Calculated properties

DFT-HSE06 run on Ruddlesden-Popper barium orthostannate (I4/mmm) finished: calculated band gap = 4.37 eV
DFT-r2SCAN run on cubic LaIn3(111) surface (Pm-3m), terminated by LaIn3 over LaIn3 finished: outer atoms move out from slab middle (In) = 0.03 Å, outer atoms move out from slab middle (La) = -0.05 Å